| Crystal | Symmetry | Functional | Energy relative to the P21/c phase [meV per atom] |
|---|---|---|---|
| Ca2GeO4 | P-3m1, no. 164 | rigid-ion Morse (force field) | 88.21 |